{"compound": "HgGa₄P₄Se", "space_group": "R3m, rhombohedral", "system": "missing Se atom", "method": "r2SCAN with HSE06 band edges", "remark": "further charges may be stable", "E_ZPL (electron capture, initial charge -1) [eV]": 0.85, "dFC (electron capture, initial charge state -1) [eV]": 0.84, "⟨ħω⟩ (e⁻ capture, initial q = -1) [meV]": 12, "lower-bound estimate of the Huang–Rhys parameter S for electron trapping in charge state -1": 70.7, "classical electron capture barrier for charge state -1 [eV]": 0.00}
{"compound": "Bi2(SeO3)3", "space_group": "P21/c", "system": "interstitial Bi", "method": "r2SCAN with HSE06 band edges", "remark": "further charges may be stable", "E_ZPL (electron capture, initial charge 0) [eV]": 2.41, "dFC (electron capture, initial charge state 0) [eV]": 1.55, "luminescence peak if a centre of charge 0 captures an electron radiatively [eV]": 0.86, "free-to-bound emission linewidth at room temperature (electron capture in charge state 0) [eV]": 0.69}
{"compound": "ZnSc2S4", "space_group": "Fd-3m", "system": "interstitial Sc", "method": "r2SCAN with HSE06 band edges", "remark": "further charges may be stable", "zero-phonon energy for hole capture at a centre of charge +2 [eV]": 1.13, "relaxation energy E_rel (hole capture, initial charge +2) [eV]": 0.30, "luminescence band maximum for radiative capture of a hole by the defect with charge +2 [eV]": 0.83, "photoluminescence linewidth at room temperature for recombination of a valence-band hole with the defect in charge state +2 [eV]": 0.29}
{"compound": "CaTiTeO₆", "space_group": "P312, trigonal", "system": "Li substituting for Ca", "method": "r2SCAN with HSE06 band edges", "E_ZPL (electron capture, initial charge 0) [eV]": 3.21, "dFC (electron capture, initial charge state 0) [eV]": 1.31, "⟨ħω⟩ (e⁻ capture, initial q = 0) [meV]": 59, "lower-bound estimate of the Huang–Rhys parameter S for electron trapping in charge state 0": 22.2, "classical electron capture barrier for charge state 0 [eV]": 0.69, "luminescence peak if a centre of charge 0 captures an electron radiatively [eV]": 1.90}
{"compound": "Sr₂NbN₃", "space_group": "C2/c, monoclinic", "system": "missing N atom, on the 8f position with (x, y, z) = (0.17, 0.34, 0.37)", "method": "r2SCAN with HSE06 band edges", "remark": "further charges may be stable", "E_ZPL (electron capture, initial charge +2) [eV]": 2.18, "dFC (electron capture, initial charge state +2) [eV]": 0.45, "⟨ħω⟩ (e⁻ capture, initial q = +2) [meV]": 47, "lower-bound estimate of the Huang–Rhys parameter S for electron trapping in charge state +2": 9.5, "classical electron capture barrier for charge state +2 [eV]": 1.65, "luminescence peak if a centre of charge +2 captures an electron radiatively [eV]": 1.73}
{"compound": "LiMg4Os2H13", "space_group": "P63/mmc", "system": "H vacancy, site 2b at 0 0 0.25", "method": "r2SCAN with HSE06 band edges", "remark": "further charges may be stable", "zero-phonon energy for hole capture at a centre of charge 0 [eV]": 3.16, "relaxation energy E_rel (hole capture, initial charge 0) [eV]": 1.16, "mean energy of the phonons coupled to hole capture by a centre of charge 0 [meV]": 50, "lower-bound estimate of the Huang–Rhys parameter S for hole trapping in charge state 0": 23.4, "classical activation barrier to radiationless hole capture at a centre of charge 0 [eV]": 0.85, "luminescence band maximum for radiative capture of a hole by the defect with charge 0 [eV]": 1.99}
{"compound": "HgPbP₁₄", "space_group": "Pnma, orthorhombic", "system": "Si substituting for P, 4c site (0.09, 0.25, 0.39)", "method": "r2SCAN with HSE06 band edges", "remark": "further charges may be stable", "E_ZPL (electron capture, initial charge 0) [eV]": 1.22, "dFC (electron capture, initial charge state 0) [eV]": 0.28, "⟨ħω⟩ (e⁻ capture, initial q = 0) [meV]": 22, "lower-bound estimate of the Huang–Rhys parameter S for electron trapping in charge state 0": 12.8, "classical electron capture barrier for charge state 0 [eV]": 0.81, "luminescence peak if a centre of charge 0 captures an electron radiatively [eV]": 0.95}
{"compound": "BaAl₄O₇", "space_group": "Pmn2₁, orthorhombic", "system": "Mg substituting for Al, 4b (0.25, 0.18, 0.47)", "method": "r2SCAN with HSE06 band edges", "E_ZPL (electron capture, initial charge 0) [eV]": 4.77, "dFC (electron capture, initial charge state 0) [eV]": 1.24, "⟨ħω⟩ (e⁻ capture, initial q = 0) [meV]": 60, "classical electron capture barrier for charge state 0 [eV]": 2.51, "luminescence peak if a centre of charge 0 captures an electron radiatively [eV]": 3.53, "free-to-bound emission linewidth at room temperature (electron capture in charge state 0) [eV]": 0.71}
{"compound": "Ba2Sn3O8", "space_group": "C2/m", "system": "Sn on Ba's site", "method": "r2SCAN with HSE06 band edges", "remark": "further charges may be stable", "E_ZPL (electron capture, initial charge +2) [eV]": 2.14, "dFC (electron capture, initial charge state +2) [eV]": 1.42, "⟨ħω⟩ (e⁻ capture, initial q = +2) [meV]": 29, "lower-bound estimate of the Huang–Rhys parameter S for electron trapping in charge state +2": 49.9, "classical electron capture barrier for charge state +2 [eV]": 0.09, "luminescence peak if a centre of charge +2 captures an electron radiatively [eV]": 0.71}
{"compound": "barium yttrium tantalate", "space_group": "I4/m, tetragonal", "system": "Ti substituting for Ta", "method": "r2SCAN with HSE06 band edges", "E_ZPL (electron capture, initial charge 0) [eV]": 4.08, "dFC (electron capture, initial charge state 0) [eV]": 1.24, "⟨ħω⟩ (e⁻ capture, initial q = 0) [meV]": 53, "lower-bound estimate of the Huang–Rhys parameter S for electron trapping in charge state 0": 23.2, "classical electron capture barrier for charge state 0 [eV]": 1.63, "luminescence peak if a centre of charge 0 captures an electron radiatively [eV]": 2.84}
{"compound": "CaSi(BO₃)₂", "space_group": "R-3, rhombohedral", "system": "missing O atom", "method": "r2SCAN with HSE06 band edges", "E_ZPL (electron capture, initial charge +1) [eV]": 4.10, "dFC (electron capture, initial charge state +1) [eV]": 1.97, "⟨ħω⟩ (e⁻ capture, initial q = +1) [meV]": 82, "lower-bound estimate of the Huang–Rhys parameter S for electron trapping in charge state +1": 23.9, "classical electron capture barrier for charge state +1 [eV]": 0.58, "luminescence peak if a centre of charge +1 captures an electron radiatively [eV]": 2.13}
{"compound": "ScAlTeO6", "space_group": "P-31c", "system": "Al on Te's site", "method": "r2SCAN with HSE06 band edges", "remark": "further charges may be stable", "E_ZPL (electron capture, initial charge -2) [eV]": 2.84, "dFC (electron capture, initial charge state -2) [eV]": 1.39, "⟨ħω⟩ (e⁻ capture, initial q = -2) [meV]": 61, "lower-bound estimate of the Huang–Rhys parameter S for electron trapping in charge state -2": 22.7, "classical electron capture barrier for charge state -2 [eV]": 0.38, "luminescence peak if a centre of charge -2 captures an electron radiatively [eV]": 1.45}